DFT results

Q: What does r2SCAN give for AcIr2Sn2 (P4/nmm)?
A: The V/N is 22.7 Å³/atom.

Task: estimate the r²SCAN+U and HSE06 result for FeGeB2O6 (P-1).
Answer: high-frequency dielectric constant 3.38, lattice contribution to the permittivity ε_latt 5.30, refractive index 1.84, optical anisotropy Δn 0.110, reflectance R (hν < Eg) 0.087 and optical polarizability 9.46 Å³ per formula unit